Calculated properties

r2SCAN+U run on Ca1 Mo1 O6 Sb1 (C2/c, No. 15), T/K = 600 finished: upper cut-off frequency enclosing 50% of the integrated spectral thermal conductivity κ(ω) = 65 cm^-1, upper cut-off frequency enclosing 90% of the integrated spectral thermal conductivity κ(ω) = 264 cm^-1
r2SCAN with HSE06 band edges run on As8 Hf1 O18 (C2/c, No. 15), S substituting for O, 8f site at (0.2, 0.44, 0.56) (remark: further charges may be stable) finished: trap level Et − Ev (+4/+3) = 0.73 eV, trap depth Ec − Et (+4/+3) = 4.41 eV, trap level Et − Ev (+3/+2) = 0.92 eV, trap depth Ec − Et (+3/+2) = 4.23 eV, trap level Et − Ev (+2/+1) = 0.99 eV, trap depth Ec − Et (+2/+1) = 4.15 eV
r²SCAN run on Be2GeS4 (I-42m), temperature: 300 finished: r2SCAN BTE lattice thermal conductivity along c at 300 K = 30.77 W m-1 K-1
r²SCAN run on ordered ZnS0.5Te0.5 (P3m1, No. 156) finished: lowest zone-center optical phonon frequency (negative if imaginary) = 36.95 cm^-1
r2SCAN+rVV10 run on Cs1 Ge1 Rb1 S3 (C2/m, No. 12) finished: convex hull distance ΔE_hull = 0.0 meV per atom, atomisation energy per atom = 3.63 eV per atom, volumetric mass density = 3.40 g/cm3
r²SCAN run on O8 S2 Tl1 Y1 (P-3m1, No. 164) finished: energy separation ΔE to the next valence band = 0.00 eV
r2SCAN+rVV10 run on KOsCl2F6 (Pmmn) finished: average osmium spin moment with its induced spin polarisation included = 3 μB
PET-OMat-S (machine-learned potential) run on B2 Ir1 Mn2 (Cmmm, No. 65) finished: lowest zone-center optical phonon frequency (negative if imaginary) = 140.1 cm^-1
PBEsol+DMFT run on As1 Fe1 Te1 (P21/c, No. 14) finished: largest persistent d-electron local moment in the paramagnet = 0.000 μB, maximum short-time (τ = 0) d-shell moment = 1.603 μB
linear response in r2SCAN run on H4 Ni1 Sc1 (Cmc21, No. 36) finished: electron-phonon coupling constant λ = 0.35
r²SCAN run on Ca1 Mg1 O5 Rh2 (P21/m, No. 11) finished: atomic volume = 10.6 Å³ per atom
PBEsol run on Al1 N1 Nb1 Ti1 (P-6m2, No. 187) finished: resistivity ρ at 300 K = 23.3 micro-ohm cm